formula & symmetry & system & method & remark & result \\
\hline
(0001)-oriented Fe$_{3}$Co$_{3}$Si$_{2}$ surface & R3m & - & DFT (r2SCAN) & - & specific surface energy 2.8 J/m2 \\
SnSe$_{2}$ & R$\bar{3}$m & at a temperature of 600 K & r²SCAN+rVV10 & - & phononic part of the thermal conductivity 3.5 W/m·K; lattice contribution to thermal conductivity in the isotopically pure limit 3.5 W/m·K; κ$_{L}$ at 100 nm grain size 2.7 W/m·K; lattice thermal diffusivity α$_{L}$ 2.3 mm²/s; constant-volume heat capacity 1.53 MJ/(m³ K); C$_{v}$-weighted anharmonic phonon linewidth as % of frequency 3.4 \\
YCu$_{2}$Ge & Cmcm & - & DFT (r2SCAN) & - & V$_{zz}$(Ge) 7.34 ×10²¹ V/m²; EFG asymmetry parameter η at the Ge site 0.43; Ge quadrupolar coupling constant C$_{Q}$ (absolute value) 34.8 MHz; highest Ge NQR frequency 5.71 MHz \\
1T-HfS$_{2}$ & - & 2D sheet, 1 layer thick & rev-vdW-DF2 & - & m$_{e}$* 0.42 m₀ \\
CsBS3O11 & P21/c & - & DFT (r2SCAN) & - & bandgap pressure coefficient α$_{P}$ 107 meV/GPa; theoretical derivative of the band gap with respect to ln V -1.28 eV; theoretical direct band gap deformation potential ∂E$_{g}$,dir/∂ln V -1.05 eV; K 12.0 GPa \\
W$_{2}$Ir$_{9}$Pd & P4/mmm & nickel incorporated on the palladium sublattice, 1 out of 4 & DFT (r2SCAN) & - & unit-cell edge length a 3.868 Å; c-axis length 11.54 Å; mean dopant-site bond length (CN = 12) 2.728 Å; change in average atomic volume -0.488 % \\
TaNbO$_{2}$N$_{2}$ & C2/m & at a temperature of 600 K & DFT (r2SCAN) & - & median MFP of heat-carrying phonons 16 nm; thermal-conductivity-weighted median phonon group velocity 3.0 km s⁻¹; median τ$_{ph}$ (heat carriers) 4.0 ps \\
RbNa2RhH6 & P-3m1 & - & DFT (r2SCAN) & - & hole effective mass in the ab plane 30 m₀; effective mass of holes in the c direction 13 m₀ \\
layered lithium cobalt oxide & R$\bar{3}$m, No. 166 & - & HSE06+D3 & - & theoretical smallest direct band-gap energy E$_{g}$,dir 4.40 eV \\
rutile MgF$_{2}$ & - & lithium interstitial defect, Δμ at the growth limit of lowest defect ΔH$_{f}$ & r²SCAN with HSE06 band edges & further charges may be stable & defect formation energy at mid-gap -1.35 eV \\
Li$_{4}$CrTaO$_{6}$ & C2 & - & r²SCAN+U & - & Néel transition temperature 5.8 K; mean-field ordering temperature 7.7 K; Weiss temperature 4.2 K; energy width of the spin-wave spectrum 1.8 meV; max. magnon speed 0.35 km s⁻¹; smallest spin wave velocity 0.20 km s⁻¹ \\
Mg$_{2}$NF(001)/LaOF(001) junction & - & - & r²SCAN+rVV10 with HSE06 band edges & - & VBM of the film relative to the substrate 2.13 eV; CBM of the film relative to the substrate -0.588 eV \\
K$_{2}$LaS$_{2}$ & P$\bar{3}$m1 & - & DFT (r2SCAN) & - & mass per unit volume 2.55 g/cm3; cohesive energy per atom 4.04 eV/atom; total density of states (TDOS) at E$_{F}$ 0.402 per eV per atom \\
Li$_{3}$Sn$_{2}$ & P2$_{1}$/m & - & DFT (r2SCAN) & - & real relative permittivity (n² − k²) at 633 nm -1.2; absorptive part ε$_{2}$ of the complex permittivity for 633 nm light 18 \\
RaHfF$_{6}$ & R$\bar{3}$m & - & DFT (r2SCAN) & - & E_above_hull 0.0 meV atom⁻¹; cohesive energy per atom 5.78 eV/atom; mass per unit volume 6.63 g/cm3; formation energy with SOC -4.137 eV/atom \\
Sr5Sn2As6 & Pbam & neutral Sn vacancy, Sn-rich & r²SCAN+rVV10 & ends as As on Sn's site beside a vacancy of As & E$_{f}$ 2.0 eV \\